Calculated properties

Task: estimate the r2SCAN+U shifted to the HSE06 gap result for tetragonal MnFr₂F₅ (space group P4/mmm, No. 123).
Answer: threshold energy for direct absorption of 1 per micrometer 6.23 eV, calculated offset of the absorption onset above the band gap 2.12 eV, threshold energy for direct absorption of 10 per micrometer 6.95 eV, α_dir(589 nm) 0.00 per μm and ideal solar cell efficiency for a 0.5 μm thick absorber with direct absorption only 0.0 %

Task: estimate the OFR2 result for TaCu (space group Cmmm) (on the lattice of TaAl).
Answer: calculated electronic band gap 0.00 eV

Q: What does r2SCAN give for monoclinic Cu₂Hf₄AsP (space group Pm, No. 6)?
A: The shortest Cu–P bond length is 2.33 Å, the shortest Cu–As bond length is 2.40 Å, the shortest Hf–P bond length is 2.67 Å and the shortest Hf–Cu bond length is 2.68 Å.

Q: What does r2SCAN+U give for the (10-14) surface of NiCoO2 (space group R-3m) (on: cation)?
A: The CO adsorption energy at a metal or metalloid cation site is -0.50 eV, the H₂O adsorption energy at a metal or metalloid cation site is -0.62 eV and the cation-site adsorption energy of CO relative to that of H₂O is 0.12 eV.

Task: estimate the r2SCAN result for ScZrNi (space group Pnma).
Answer: lightness in the CIE L*a*b* color space 74, a* 1, color parameter b* 0.00 and C* value in CIELAB color space 1

Task: estimate the r2SCAN result for hexagonal GaCa₃N₃ (space group P6₃/m, No. 176).
Answer: high-frequency relative permittivity 5.83, ε_ionic 7.74, refractive index 2.41, Δn 0.334, reflectance R (hν < E_g) 0.172 and α_el 16.5 Å³ per formula unit

Task: estimate the HSE06 result for ZnPd5Al4 (space group P4/mmm) (on the lattice of MgPd5Al4).
Answer: average DOS within approximately ±0.2 eV of the Fermi level 0.276 states/eV per atom

Task: estimate the r2SCAN result for cubic AlAuPdHf (space group F-43m, No. 216) (NM calculation).
Answer: E_f -0.68 eV/atom

Task: estimate the HSE06+D3 result for cubic N₈H₃₂GeTe₃Br₂₄ (space group Pm-3m, No. 221).
Answer: calculated electronic band gap 2.05 eV

Task: estimate the r2SCAN result for tetragonal Ag₂Mg₂AsP (space group P4/nmm, No. 129) (4/4 superlattice).
Answer: volume per atom 18.3 A^3/atom

Q: What does r2SCAN give for tetragonal CaBa₂O₂Cl₂ (space group I4/mmm, No. 139)?
A: The E_f is -2.99 eV/atom.

Q: What does r2SCAN give for monoclinic Au₄Cu₃Mn₂ (space group C2/m, No. 12)?
A: The magnetization is 0.75 T and the Fermi-level spin polarization is -2 %.

Q: What does r2SCAN+rVV10 give for Mn5Si3-type Ti₅Si₃ (10-10)/rhombohedral Al₂O₃ (01-12) (remark: this method failed a lab check: work of separation)?
A: The work of separation (WoS) is 2.22 J/m^2.

Q: What does r2SCAN give for orthorhombic La₃BN(100) (space group Pnma, No. 62)?
A: The surface energy is 0.73 J/m^2.

Q: What does r2SCAN+rVV10 with HSE06 band edges give for the H interstitial in tetragonal CdHgMg₂Se₄ (space group I-42m, No. 121)?
A: The trap level E_t − E_v (+1/−1) is 1.72 eV and the trap depth E_c − E_t (+1/−1) is 0.26 eV.

Task: estimate the HSE06 result for tetragonal Ga₃AgAs₂Se₂ (space group P-4m2, No. 115).
Answer: calculated minimum direct band gap 0.94 eV

Q: What does PET-OMAD-S (machine-learned potential) give for orthorhombic V₂WSi₆ (space group C222, No. 21) (remark: without LO-TO splitting)?
A: The top zone-centre optical mode is 435 cm^-1.

Task: estimate the HSE06 result for LiCe2O2S2 (space group C2/m).
Answer: maximum absolute local magnetic moment on Ce (atomic-sphere integration) 0.49 μ_B

Task: estimate the r2SCAN with HSE06 band edges result for N on the Si site in orthorhombic LiSi₂N₃ (space group Cmc2₁, No. 36) (under the most favorable growth conditions for the defect).
Answer: formation energy in the +1 charge state with the Fermi level at the valence band maximum 7.07 eV, formation energy in the 0 charge state with the Fermi level at the valence band maximum 8.86 eV, formation energy in the -1 charge state with the Fermi level at the valence band maximum 10.97 eV, formation energy in the -2 charge state with the Fermi level at the valence band maximum 14.88 eV and formation energy in the -3 charge state with the Fermi level at the valence band maximum 19.05 eV

Task: estimate the HSE06 result for CoIn2SnBi (space group P3m1).
Answer: volume per atom 24.4 A^3/atom

Q: What does r2SCAN+rVV10 give for monoclinic UTl₄Se₄ (space group C2/m, No. 12)?
A: The ⟨V_Bader⟩(Tl) is 31.3 Å3, the ⟨V_Bader⟩(U) is 21.1 Å3 and the ⟨V_Bader⟩(Se) is 31.7 Å3.

Q: What does DD-RSH-CAM give for Hg on the Mg site in tetragonal HgMgSe₂ (space group P-4m2, No. 115) (remark: further charges may be stable)?
A: The trap level E_t − E_v (+2/0) is 0.25 eV and the trap depth E_c − E_t (+2/0) is 1.74 eV.

Q: What does r2SCAN+rVV10 give for tetragonal Zn₂Pb₃Te₅ (space group I-4m2, No. 119)?
A: The hole effective mass m_h* harmonically averaged over directions is 0.398 m_e.

Q: What does r2SCAN+rVV10 give for triclinic Ni₂P₂Se₃S₃ (space group P1, No. 1)?
A: The bulk modulus B_0 is 38 GPa.